Computed values

1. LiSr6Lu17O32 (Pm): HSE total spin moment per formula unit 0.00 μB
2. cubic BaFeO3 (Pm-3m): MS2 total spin moment per formula unit 3.53 μB
3. SrCs2SiS4 (P2_1/c, #14): r²SCAN total spin moment per formula unit 0.00 μB
4. V2Fe3Al (P4/mmm): WC (remark: other calculations of this phase find no net moment) total spin moment per formula unit 0.78 μB
5. Mn12Ge5 (R32, #155): GGA-PBEsol (remark: doubtful) total spin moment per formula unit 16.97 μB
6. BiVO4 (P-4): r²SCAN total spin moment per formula unit 0.00 μB
7. LaGe3Sb3Se9S3 (R3c): r²SCAN total spin moment per formula unit 0.00 μB
8. ZnCaSi2 (Cmcm, #63): vdW-DF-cx total spin moment per formula unit 0.00 μB
9. rutile PdO2: GGA-PBE total spin moment per formula unit 0.00 μB
10. GaCo2Y3 (P4/mmm, #123): HSE03 (remark: doubtful; other calculations of this phase find no net moment) total spin moment per formula unit 1.59 μB
11. Rb3Au7 (Cmmm): r2SCAN+rVV10 total spin moment per formula unit 0.00 μB
12. InYS2 (R-3m, #166): HSEsol total spin moment per formula unit 0.00 μB
13. Ni2K3F7 (I4/mmm, #139): r2SCAN+U total spin moment per formula unit 0.00 μB
14. V2MnO6 (P-31m, #162): r2SCAN+U total spin moment per formula unit 0.00 μB
15. FeRh5 (P4/mmm, #123): PBEsol+SOC (remark: not the ground state) total spin moment per formula unit 2.39 μB
16. RhY9Te8 (R-3, #148): r2SCAN+rVV10 total spin moment per formula unit 0.00 μB